Simulation summary

crystal & symmetry & theory & remark & total magnetic moment [μB/formula unit] \\
\hline
Ba$_{6}$La$_{3}$Cu$_{6}$Ta$_{3}$O$_{25}$ & Cmmm & DFT-r2SCAN & - & 0.00 \\
colquiriite-type LiCaGaF$_{6}$ & - & DFT-r2SCAN & - & 0.00 \\
AlN$_{4}$Cl$_{3}$ & C2/c & r2SCAN+D4 & - & 0.00 \\
Y$_{4}$CO$_{2}$Se$_{2}$ & R$\bar{3}$m & DFT-r2SCAN & - & 0.00 \\
BaTaNbO6 & P3c1 & DFT-r2SCAN & - & 0.00 \\
PdCrF$_{6}$ (palladium chromium fluoride) & P$\bar{1}$ & r2SCAN+U & - & 0.00 \\
Sr$_{2}$RuNbO$_{6}$ (strontium ruthenium niobium oxide) & C2/m & DFT-r2SCAN & another spin order may be lower & 1.00 \\
Pb$_{2}$TiNbO$_{6}$ (lead titanium niobium oxide) & P4/mmm & LAK & doubtful; another spin order may be lower & 0.89 \\
Rb$_{2}$MnSe$_{2}$S & P$\bar{1}$ & r2SCAN+rVV10 & - & 0.00 \\
intermetallic Mg$_{2}$MnNi$_{2}$Cu & Cmcm & DFT-r2SCAN & - & 4.22 \\
intermetallic LaIr$_{3}$ & R$\bar{3}$m & vdW-DF3-opt2 & - & 0.00 \\
Nb5Se4 & I4/m & r2SCAN+rVV10 & - & 0.00 \\
intermetallic Fe$_{13}$Ir$_{3}$ & Pm$\bar{3}$m & DFT-r2SCAN & - & 38.9 \\
CdAs$_{2}$ (cadmium arsenide) & P$\bar{3}$m1 & r2SCAN+rVV10 & - & 0.00 \\
WC-type VC & - & DFT-HSE06 & another spin order may be lower & 0.90 \\
intermetallic SrSnBi$_{2}$ & I$\bar{4}$2d & r2SCAN+rVV10 & - & 0.00 \\
Sb$_{2}$As & P$\bar{3}$m1 & r2SCAN+rVV10 & - & 0.00 \\
La$_{6}$CoI$_{10}$ (lanthanum cobalt iodide) & P$\bar{1}$ & r2SCAN+rVV10 & - & 0.00 \\
FeTe$_{3}$O$_{7}$Cl & P2$_{1}$/c & r2SCAN+U+rVV10 & - & 0.00 \\
BaY$_{3}$Si$_{2}$ (barium yttrium silicide) & P$\bar{1}$ & DFT-r2SCAN & - & 0.09 \\
MoP$_{6}$ (molybdenum phosphide) & P2/m & DFT-PBE & - & 0.00 \\
intermetallic TiNb$_{4}$ & I4/m & DFT-r2SCAN & - & 0.00 \\
intermetallic UPuRuPd & F$\bar{4}$3m & DFT-r2SCAN & - & 0.00 \\
BiIn$_{2}$Se$_{3}$ (bismuth indium selenide) & Immm & r2SCAN+rVV10 & - & 0.00 \\